Simulation summary

GFN1-xTB (tight binding) gives Sn3GeSi6 in R3m a cell volume V (hexagonal axes) of 744.8 Å³ and a number of formula units Z of 3.